DFT results

formula & space group & case & theory & remark & result \\
\hline
BiCuMo2O8 & P1 & holes & HSE06+SOC & - & 600 K Seebeck coefficient when doped to 1e+18 carriers per cubic centimeter 759 uV/K; 600 K Seebeck coefficient when doped to 1e+19 carriers per cubic centimeter 560 uV/K; 600 K Seebeck coefficient when doped to 1e+20 carriers per cubic centimeter 362 uV/K; 600 K Seebeck coefficient when doped to 1e+21 carriers per cubic centimeter 162 uV/K \\
NbSiAs & P4/nmm, no. 129 & p-type transport & HSE06+SOC & - & 600 K Seebeck coefficient when doped to 1e+18 carriers per cubic centimeter -10 uV/K; 600 K Seebeck coefficient when doped to 1e+19 carriers per cubic centimeter -9 uV/K; 600 K Seebeck coefficient when doped to 1e+20 carriers per cubic centimeter -5 uV/K; 600 K Seebeck coefficient when doped to 1e+21 carriers per cubic centimeter 15 uV/K \\
Mg2SnO4 & Pbam & holes & HSE06+SOC & - & 600 K Seebeck coefficient when doped to 1e+18 carriers per cubic centimeter 773 uV/K; 600 K Seebeck coefficient when doped to 1e+19 carriers per cubic centimeter 575 uV/K; 600 K Seebeck coefficient when doped to 1e+20 carriers per cubic centimeter 381 uV/K; 600 K Seebeck coefficient when doped to 1e+21 carriers per cubic centimeter 207 uV/K \\
claudetite II (As$_2$O$_3$) & P2$_1$/c, no. 14 & free carriers (electrons) & r2SCAN+SOC & - & 600 K Seebeck coefficient when doped to 1e+18 carriers per cubic centimeter -684 uV/K; 600 K Seebeck coefficient when doped to 1e+19 carriers per cubic centimeter -486 uV/K; 600 K Seebeck coefficient when doped to 1e+20 carriers per cubic centimeter -292 uV/K; 600 K Seebeck coefficient when doped to 1e+21 carriers per cubic centimeter -125 uV/K \\
skutterudite IrSb$_3$ & - & free carriers (electrons) & r2SCAN+SOC & The undoped crystal's own electrons and holes change the coefficient by 10 μV/K or more up to 10¹⁸ per cm³ at 600 K and up to 10¹⁹ at 900 K, and the second set's often at heavier doping and lower temperature too. Those values, of which some even have their sign reversed, hang on the gap, and on giving electrons and holes the same relaxation time. HSE06 gives these bands a gap of 0.70 eV & 600 K Seebeck coefficient when doped to 1e+18 carriers per cubic centimeter -424 uV/K; 600 K Seebeck coefficient when doped to 1e+19 carriers per cubic centimeter -318 uV/K; 600 K Seebeck coefficient when doped to 1e+20 carriers per cubic centimeter -178 uV/K; 600 K Seebeck coefficient when doped to 1e+21 carriers per cubic centimeter -100 uV/K \\
C$_6$H$_3$KN$_2$O$_4$ & Cc, no. 9 & free carriers (electrons) & r2SCAN+SOC & - & 600 K Seebeck coefficient when doped to 1e+18 carriers per cubic centimeter -711 uV/K; 600 K Seebeck coefficient when doped to 1e+19 carriers per cubic centimeter -512 uV/K; 600 K Seebeck coefficient when doped to 1e+20 carriers per cubic centimeter -315 uV/K; 600 K Seebeck coefficient when doped to 1e+21 carriers per cubic centimeter -127 uV/K \\
Sc$_2$Ba$_3$O$_6$ & I4/mmm, no. 139 & p-type transport & r2SCAN+SOC & - & 600 K Seebeck coefficient when doped to 1e+18 carriers per cubic centimeter 692 uV/K; 600 K Seebeck coefficient when doped to 1e+19 carriers per cubic centimeter 494 uV/K; 600 K Seebeck coefficient when doped to 1e+20 carriers per cubic centimeter 300 uV/K; 600 K Seebeck coefficient when doped to 1e+21 carriers per cubic centimeter 134 uV/K \\
Ag$_2$GeS$_3$ & Cmc2$_1$, no. 36 & p-type transport & HSE06+SOC & - & 600 K Seebeck coefficient when doped to 1e+18 carriers per cubic centimeter 649 uV/K; 600 K Seebeck coefficient when doped to 1e+19 carriers per cubic centimeter 451 uV/K; 600 K Seebeck coefficient when doped to 1e+20 carriers per cubic centimeter 258 uV/K; 600 K Seebeck coefficient when doped to 1e+21 carriers per cubic centimeter 110 uV/K \\
Ag$_5$LaBa$_2$Se$_6$ & C2/m, no. 12 & free carriers (electrons) & r2SCAN+SOC & - & 600 K Seebeck coefficient when doped to 1e+18 carriers per cubic centimeter -575 uV/K; 600 K Seebeck coefficient when doped to 1e+19 carriers per cubic centimeter -377 uV/K; 600 K Seebeck coefficient when doped to 1e+20 carriers per cubic centimeter -183 uV/K; 600 K Seebeck coefficient when doped to 1e+21 carriers per cubic centimeter -42 uV/K \\
CuSrTeF & P4/nmm, no. 129 & free carriers (electrons) & HSE06+SOC & - & 600 K Seebeck coefficient when doped to 1e+18 carriers per cubic centimeter -487 uV/K; 600 K Seebeck coefficient when doped to 1e+19 carriers per cubic centimeter -294 uV/K; 600 K Seebeck coefficient when doped to 1e+20 carriers per cubic centimeter -139 uV/K; 600 K Seebeck coefficient when doped to 1e+21 carriers per cubic centimeter -82 uV/K \\
wurtzite-derived Mg$_2$SbN$_3$ & - & free carriers (electrons) & HSE06+SOC & - & 600 K Seebeck coefficient when doped to 1e+18 carriers per cubic centimeter -404 uV/K; 600 K Seebeck coefficient when doped to 1e+19 carriers per cubic centimeter -214 uV/K; 600 K Seebeck coefficient when doped to 1e+20 carriers per cubic centimeter -72 uV/K \\
Hg2SeS & I-42d & electrons & r2SCAN+SOC & The undoped crystal's own electrons and holes change the coefficient by 10 μV/K or more up to 10¹⁸ per cm³ at 300 K, up to 10¹⁹ at 600 K and up to 10¹⁹ at 900 K, and the second set's often at heavier doping and lower temperature too. Those values hang on the gap, and on giving electrons and holes the same relaxation time. r2SCAN can close a real gap. HSE06 gives these bands a gap of 0.01 eV & 600 K Seebeck coefficient when doped to 1e+18 carriers per cubic centimeter -44 uV/K; 600 K Seebeck coefficient when doped to 1e+19 carriers per cubic centimeter -71 uV/K \\